Simulation summary

HSE run on In2GaBNP3 (space group #1), biaxially strained by +1% in the (010) plane finished: lattice constant a = 5.326 Å, lattice parameter b = 5.261 Å, unit-cell edge length c = 6.184 Å, volumetric mass density = 4.903 g/cm^3, average nearest-neighbour interatomic distance = 1.969 Å, shortest In nearest-neighbour distance = 2.224 Å
WC run on ordered HgS0.25Te0.75 (space group #215) (remark: doubtful: it includes the strain energy of another functional's geometry) finished: formation enthalpy = -0.11 eV atom⁻¹